Simulation summary

According to r2SCAN meta-GGA, AgIr2S4 (Fd-3m, #227) has a solar absorptance of a flat surface of 67 %, a visible light transmittance of a film 200 nm thick of 2 % and an intermediate principal plasma energy normalized to the largest of 1.